When Tl$_{2}$NaRbBr$_{4}$ [P2/m] is calculated with r2SCAN+rVV10, the volume of the unit cell is 277.4 Å³ and the number of formula units Z is 1. We ran r2SCAN+U on CaCrF6 [R-3] and found that its volume of the conventional unit cell (hexagonal axes, 24 atoms) is 343.0 Å³. When Pb8SeSTe6 [P-1, no. 2] is calculated with LDA, the unit cell volume is 486.0 Å³ and the number of formula units Z is 1. We ran PBEsol on ZnCd$_{2}$Mg$_{3}$S$_{6}$ [P3m1] and found that its conventional cell volume is 272.4 Å³ and its number of atoms in the cell is 12. When RbH$_{2}$SBr [Pmma] is calculated with r2SCAN+rVV10, the volume of the unit cell is 266.9 Å³ and the number of formula units Z is 2. We ran revPBE on Cu and found that its conventional cell volume is 49.07 Å³, its number of atoms in the cell is 4 and its volume per atom is 12.27 Å³. When Heusler Co$_{2}$ZnGe is calculated with SevenNet-0 (machine-learned potential), the unit cell volume (16 atoms) is 189.7 Å³. We ran HSE06 on Ni$_{2}$SrAs$_{2}$ [P$\bar{3}$m1] and found that its volume of the unit cell (5 atoms) is 95.78 Å³ and its volume per atom is 19.16 Å³. When PdPtAu [P4/nmm] is calculated with r2SCAN, the cell volume V (6 atoms) is 95.40 Å³ and the volume per atom is 15.90 Å³. When In2SbAs [P-4m2] is calculated with PBE+D3(BJ), the conventional cell volume (4 atoms) is 128.3 Å³. We ran r2SCAN on Ga$_{9}$K$_{2}$Fr [I$\bar{4}$m2] and found that its cell volume (24 atoms) is 596.2 Å³. We ran GFN1-xTB (tight binding) on Ga$_{5}$PAs$_{3}$Sb [Cm] and found that its unit cell volume (20 atoms) is 491.9 Å³ and its volume per atom is 24.59 Å³. When Tl2RhF8 [C2/m] is calculated with r2SCAN, the volume of the conventional unit cell is 304.0 Å³ and the number of formula units Z is 2. We ran r2SCAN+rVV10 on AuCl [I4$_{1}$/amd] and found that its volume of the conventional unit cell is 388.2 Å³, its number of formula units Z is 8 and its volume per atom is 24.26 Å³. We ran r2SCAN+D4 on MoO$_{4}$H$_{2}$ [Fmm2] and found that its unit cell volume (28 atoms) is 297.6 Å³. When MoNbW$_{6}$Ta$_{2}$ [Amm2] is calculated with MACE-MPA-0 (machine-learned potential), the unit cell volume is 332.5 Å³ and the number of formula units Z is 2. We ran vdW-DF-cx on Sn2Ta2O7 [Fd-3m] and found that its volume of the unit cell (Z = 8) is 1199 Å³. When InGaPSb [P21/m] is calculated with HSE06, the unit cell volume (8 atoms) is 184.9 Å³. We ran r2SCAN on NbSc$_{2}$Si$_{2}$ [P4/mbm] and found that its unit cell volume (Z = 2) is 181.2 Å³ and its volume per atom is 18.12 Å³. When B1 InSb is calculated with LDA, the unit cell volume (8 atoms) is 215.8 Å³. When NaP$_{3}$ [R$\bar{3}$m] is calculated with PBEsol, the unit cell volume (hexagonal axes, Z = 3) is 365.0 Å³. When RbTiV2O7 [P2/c] is calculated with PBE+U, the unit cell volume (22 atoms) is 298.1 Å³ and the volume per atom is 13.55 Å³. We ran HSE06 on Pb$_{2}$SrTe$_{3}$ [C2/m] and found that its cell volume V is 428.5 Å³ and its number of formula units Z is 2. When PtCo$_{3}$Fe$_{4}$ [Im$\bar{3}$m] is calculated with PBEsol, the unit cell volume is 188.1 Å³, the number of atoms in the cell is 16 and the volume per atom is 11.75 Å³. We ran r2SCAN on RbTh$_{2}$P$_{3}$O$_{12}$ [R$\bar{3}$c] and found that its cell volume V (hexagonal axes) is 1930 Å³, its number of formula units Z is 6 and its volume per atom is 17.87 Å³. When YZn3 [Pnma] is calculated with r2SCAN, the unit cell volume is 288.5 Å³ and the number of atoms in the cell is 16. When fergusonite NbYO$_{4}$ is calculated with r2SCAN+rVV10, the volume of the unit cell is 292.3 Å³, the number of atoms in the cell is 24 and the volume per atom is 12.18 Å³. When NiCoGe$_{2}$ [Pmn2$_{1}$] is calculated with r2SCAN, the conventional cell volume (8 atoms) is 104.5 Å³. We ran r2SCAN on SrAlGaPo4 [I222] and found that its conventional cell volume is 508.1 Å³ and its number of formula units Z is 2. When NbVW [Imma] is calculated with r2SCAN, the conventional cell volume (Z = 4) is 194.9 Å³. When AlFe$_{2}$C [P6$_{3}$/mmc] is calculated with r2SCAN, the volume of the unit cell (Z = 2) is 84.08 Å³. We ran r2SCAN on Mg$_{4}$As$_{2}$Te [Fd$\bar{3}$m] and found that its cell volume V is 1474 Å³ and its number of atoms in the cell is 56.